Q: What does DFT-r2SCAN give for a (10-10)-oriented surface of AlCo4Mn2Sn in #166?
A: The WF is 4.31 eV.

Q: What does DFT-r2SCAN give for Al2FeIr2NiZr2 in #115?
A: The plasma energy is 3.69 eV, the root-mean-square Fermi velocity is 4.49 ×10⁵ m/s, the ρλ is 17.0 ×10⁻¹⁶ Ω m², the minimum plasma frequency is 2.89 eV, the largest principal plasma frequency is 4.03 eV and the ρ_0λ along the best axis is 14.5 ×10⁻¹⁶ Ω m².